PdMnSi in P-62m / GGA-PBEsol / cell volume: 119.0 Å³ / number of atoms in the cell: 9 / volume per atom: 13.23 Å³
MgLaCuP2 in P3m1, No. 156 / PBEsol+D3(BJ) / volume of the conventional unit cell: 97.20 Å³ / number of atoms in the cell: 5
ZrTiPd in P4/mmm, No. 123 / PET-OMAD-S (machine-learned potential) / unit cell volume (Z = 2): 104.9 Å³
Gd2TeS2 in P-3m1, No. 164 / r2SCAN+D3 / conventional cell volume: 134.0 Å³ / number of atoms in the cell: 5
WMoS2Se2 in Cm, No. 8 / PBE+D3(BJ) / unit-cell volume (24 atoms): 446.5 Å³
In2PSb in C2/m / r²SCAN / volume of the conventional unit cell (8 atoms): 194.8 Å³
HfTi3Fe4 in P4/mmm / r²SCAN / volume of the unit cell (8 atoms): 106.7 Å³
Li4IClBr2 in I-4, No. 82 / r2SCAN+D3(BJ)-ATM / volume of the conventional unit cell (16 atoms): 400.1 Å³
LuV2O6 in C2/m / r²SCAN / cell volume: 248.6 Å³ / number of formula units Z: 2
Pb2SeTe in Pmn21 / r²SCAN / unit cell volume: 261.0 Å³ / number of formula units Z: 2
Sn2Ge3S2Te3 in Cm / HSE / volume of the conventional unit cell: 537.9 Å³ / number of atoms in the cell: 20
TiRh in Cmcm, No. 63 / HSEsol / unit-cell volume: 227.9 Å³ / number of atoms in the cell: 16
YRh2Zn3 in P6/mmm, No. 191 / r2SCAN+rVV10 / unit cell volume (Z = 1): 97.81 Å³
Sr3Al2P4 in C2/c, No. 15 / r²SCAN / conventional cell volume: 896.4 Å³ / number of formula units Z: 4
Ca4TeSe3 in Pm-3m / AM05 / unit-cell volume: 216.4 Å³ / number of formula units Z: 1
MgYGaO4 in I4mm, No. 107 / GGA-PBE / cell volume (14 atoms): 164.2 Å³
Ta3PbC in Cmcm / HSE / cell volume: 337.5 Å³ / number of formula units Z: 4
SrMg2Pt in Cmcm / r²SCAN / unit-cell volume (16 atoms): 398.4 Å³ / volume per atom: 24.90 Å³
MgCdZnSe3 in Imm2, No. 44 / PBEsol+D3(BJ) / conventional cell volume: 295.5 Å³ / number of formula units Z: 2
Al3Sc2Au2Zn in P-4m2, No. 115 / r²SCAN / conventional cell volume: 137.6 Å³ / number of atoms in the cell: 8
Cu2ZnSiSe2Te2 in C2, No. 5 / GGA-PBEsol / cell volume V (Z = 2): 371.9 Å³
W6AlGe in Pm-3, No. 200 / HSE / unit-cell volume (Z = 1): 121.7 Å³
TaW5Mo in Fmm2, No. 42 / MACE-MPA-0 (machine-learned potential) / conventional cell volume (Z = 4): 456.2 Å³
Ta4CN in P312 / PET-MAD-S 1.6 (machine-learned potential) / unit cell volume: 244.0 Å³ / number of atoms in the cell: 18
Pb2Lu11Y11O36 in Pm, No. 6 / r²SCAN / volume of the unit cell: 878.4 Å³ / number of atoms in the cell: 60
W6Co3NiAl6 in P-6, No. 174 / r²SCAN / volume of the conventional unit cell: 229.2 Å³ / number of atoms in the cell: 16
InGaAlP3 in P3m1, No. 156 / PET-OMat-S (machine-learned potential) / unit cell volume: 135.9 Å³ / number of atoms in the cell: 6
Sr2HfTiO6 in I4/m, No. 87 / GGA-PBE / cell volume (20 atoms): 261.5 Å³ / volume per atom: 13.08 Å³
SnGeSe2 in C2/m / PET-MAD-S 1.6 (machine-learned potential) / conventional cell volume: 199.0 Å³ / number of formula units Z: 2
W3Mo in R-3m, No. 166 / MACE-MPA-0 (machine-learned potential) / conventional cell volume (hexagonal axes): 191.1 Å³ / number of formula units Z: 3 / volume per atom: 15.93 Å³
Ti2SnO5 in Pnma, No. 62 / r2SCAN+rVV10 / volume of the conventional unit cell (32 atoms): 371.5 Å³
AsSeCl in C2/m, No. 12 / PBEsol+D3 / unit cell volume (Z = 4): 284.5 Å³